r2SCAN + SOC predicts that NbS6V2 (C2/m) has a spin magnetisation of 0.18 T.
r2SCAN + SOC predicts that GaNi2Pt6 (C2/m) has a spin magnetisation of 0.24 T.
r2SCAN + SOC gives Fe2Rh5Cu (I4/mmm) a spin magnetisation of 1.05 T.
r2SCAN + SOC predicts that TiMn5Co6 (Immm) has a spin magnetisation of 1.76 T.
r2SCAN + SOC predicts that Cu5NiPt6 (P2/m) has a spin magnetisation of 0.14 T.
r2SCAN + SOC predicts that F6MnW (R-3) has a spin magnetisation of 0.30 T.
r2SCAN + SOC gives CaCu3Ge4O12 (Im-3) a spin magnetisation of 0.19 T.
r2SCAN + SOC gives AlFe4V3 (Pmmm) a spin magnetisation of 0.43 T.
r2SCAN + SOC predicts that AgPd2Pt (R3m) has a spin magnetisation of 0.11 T.
r2SCAN + SOC predicts that CoScZr2 (P4mm) has a spin magnetisation of 0.12 T.
r2SCAN + SOC gives Fe3Ga4Hf2 (Fmmm) a spin magnetisation of 0.45 T.
r2SCAN + SOC gives Mn3Ni12Zn (P4/mmm) a spin magnetisation of 1.16 T.